Simulation summary

As<sub>2</sub>O<sub>9</sub>Zr<sub>2</sub> (#64) by HSE06 -> theoretical least direct gap 6.20 eV, theoretical band gap with spin-orbit coupling 6.20 eV
B<sub>2</sub>CaHfO<sub>6</sub> (#148) by HSE06 -> theoretical least direct gap 6.99 eV, theoretical band gap with spin-orbit coupling 6.97 eV
CaO<sub>6</sub>TeV (#163) by HSE06 -> theoretical least direct gap 2.99 eV, theoretical band gap with spin-orbit coupling 2.89 eV
H<sub>3</sub>La<sub>2</sub>Sb (#164) by r2SCAN -> theoretical least direct gap 1.42 eV
Li7AuN2 (Cmmm) by HSE06 -> theoretical least direct gap 0.32 eV, theoretical band gap with spin-orbit coupling 0.23 eV, theoretical least direct gap with spin-orbit coupling 0.23 eV
Cu<sub>2</sub>SSe<sub>2</sub>Si (#36) by HSE06 -> theoretical least direct gap 2.10 eV
rubidium lithium palladium fluoride (Rb<sub>3</sub>Li<sub>2</sub>PdF<sub>9</sub>) (#164) by HSE06 -> theoretical least direct gap 3.92 eV, theoretical band gap with spin-orbit coupling 3.82 eV
monoclinic K2USe3 (#12) by HSE06 -> theoretical least direct gap 2.18 eV
SeI3 (C2/m) by HSE06 -> theoretical least direct gap 2.12 eV, theoretical band gap with spin-orbit coupling 1.66 eV, theoretical least direct gap with spin-orbit coupling 2.01 eV
zinc-blende gallium nitride (#216) by HSE06+D3 -> theoretical least direct gap 3.17 eV, density 6.25 g/cm³, energy above competing phases 10 meV/atom [measured: band gap 3.3 eV (zincblende, 0 K, direct), density 6.095 g/cm³ (zincblende)]
sodium yttrium bismuth oxide (NaY<sub>2</sub>BiO<sub>6</sub>) (#146) by HSE06 -> theoretical least direct gap 3.56 eV, theoretical band gap with spin-orbit coupling 3.48 eV, theoretical least direct gap with spin-orbit coupling 3.57 eV
Na6ZnSn2 (C2/m) by HSE06 -> theoretical least direct gap 0.40 eV, theoretical band gap with spin-orbit coupling 0.15 eV, theoretical least direct gap with spin-orbit coupling 0.39 eV
strontium bismuth sulfide (Sr<sub>4</sub>Bi<sub>2</sub>S) (#64) by HSE06 -> theoretical least direct gap 1.04 eV, theoretical band gap with spin-orbit coupling 0.60 eV, theoretical least direct gap with spin-orbit coupling 0.60 eV
tungsten iron gallium antimonide (W<sub>2</sub>Fe<sub>2</sub>GaSb) (#122) by HSE06 -> theoretical least direct gap 0.60 eV
beryllium hafnium fluoride (Be<sub>2</sub>HfF<sub>8</sub>) (#142) by HSE06 -> theoretical least direct gap 9.16 eV
lanthanum osmium oxide (La<sub>4</sub>Os<sub>6</sub>O<sub>19</sub>) (#197) by HSE06 -> theoretical least direct gap 0.53 eV